[DFT-PBE] LaBiCu2S4 in P-1: magnetic moment = 0.00 μB/formula unit
[DFT-r2SCAN] Mn6Sr5NaO18 in Cmc21, No. 36 (remark: the magnetic order is undecided): magnetic moment = 0.96 μB/formula unit